First-principles data

According to r2SCAN meta-GGA, Cu3Mn2Sc4C3 [C2/c] has a Sc 3d projected DOS at the Fermi level (states/eV per Sc atom) of 0.41, a Mn 3d projected DOS at the Fermi level (states/eV per Mn atom) of 0.36, a Cu 3d projected DOS at the Fermi level (states/eV per Cu atom) of 0.059 and a C 2p projected DOS at the Fermi level (states/eV per C atom) of 0.17.

At the r2SCAN meta-GGA level, B1 magnesium monoxide (-0.8% strain applied along the [110] axis) shows a frequency of the lowest Γ-point optical mode (negative values denote imaginary frequencies) of 389.6 cm^-1.

According to r²SCAN+rVV10, the fcc Ag (100)/cubic KCl (100) interface has a shortest interatomic distance across the interface of 3.04 Å and an interface dipole potential of 1.19 eV.

According to r²SCAN with HSE06 band edges, the Si_i defect in Cu2SiSe3 [Cc] (remark: further charges may be stable) has a (2+/0) transition level above the valence band of 0.51 eV, a (2+/0) transition level below the conduction band of 0.88 eV, a (0/−) acceptor level above the valence band of 1.09 eV and a (0/−) acceptor level below the conduction band of 0.31 eV.